First-principles data

When hexagonal Er (0001)/hexagonal Ti (0001) is calculated with r2SCAN+rVV10, the interface separation energy is 3.29 J/m², the shortest interfacial contact distance is 2.90 Å and the contact potential difference (CPD) is -1.25 eV.

When Th2(CN2)N2 in I4/mmm is calculated with r2SCAN+SOC, the hole-band spin splitting is 0.00 meV, the valence-band spin-splitting strength αv is 0.00 eV Å, the conduction-electron spin splitting is 0.00 meV and the coefficient α of the linear-in-k spin splitting in the conduction band is 0.00 eV Å.